{"formula": "Na2LaLuS4", "sg": "C2/m", "xc": "GGA-PBE", "unit cell volume (Z = 2) [Å³]": 382.1, "volume per atom [Å³]": 23.88}
{"formula": "iron pyrite (FeS2)", "xc": "LDA", "unit cell volume (12 atoms) [Å³]": 147.9}